Computed values

NbZnAl in Imma / r²SCAN / E_above_hull 0.0 meV/atom / cohesive energy Ec 4.24 eV/atom / Fermi-level density of states 0.12 per eV per atom / band-structure Sommerfeld coefficient γ_band 0.81 mJ/(mol K²) / crystallographic density Dx 6.76 g/cm^3